DFT results

In experiments on unstrained BN (hexagonal, P63/mmc), the exciton binding energy is 130 meV and the refractive index is 1.8. We ran G0W0+BSE on h-BN (-1.5% uniaxial strain parallel to [1-100]) and found that its binding energy of the lowest zero-momentum exciton is 0.835 eV, its spectral position of the lowest-energy bright exciton is 5.818 eV and its n_BSE(589 nm) is 2.103.
We ran HSE06+BSE on C8H16N2O8S2 (space group P-1) and found that its binding energy of the lowest zero-momentum exciton is 2.908 eV.
When a (101)-oriented surface of Li6S2Se (space group I4/mmm, no. 139) (thickness t = 4.0 Å) is calculated with HSE06+BSE, the binding energy of the lowest zero-momentum exciton is 1.703 eV and the spectral position of the lowest-energy bright exciton is 2.324 eV.
In experiments on AlPO4 (berlinite, P3121), the refractive index is 1.524 (at 589 nm). We ran HSE06+BSE on AlPO4 (space group P21, no. 4) and found that its binding energy of the lowest zero-momentum exciton is 1.462 eV and its n_BSE(589 nm) is 1.513.
When Cs2LiAlCl6 (space group Fm-3m, no. 225) (+1.5% equibiaxial strain in (111)) is calculated with HSE06+BSE, the binding energy of the lowest zero-momentum exciton is 0.883 eV and the n_BSE(589 nm) is 1.860.
We ran HSE06+BSE on CsBrF6 (space group R-3m, no. 166) and found that its binding energy of the lowest zero-momentum exciton is 2.830 eV and its spectral position of the lowest-energy bright exciton is 3.054 eV.
We ran HSE06+BSE on double perovskite La2FeCoO6 (space group R-3, no. 148) (remark: doubtful) and found that its binding energy of the lowest zero-momentum exciton is 0.698 eV.
When C6H12N2O4 (space group P-1) (at 4 GPa) is calculated with HSE06+BSE, the binding energy of the lowest zero-momentum exciton is 2.399 eV and the spectral position of the lowest-energy bright exciton is 4.113 eV.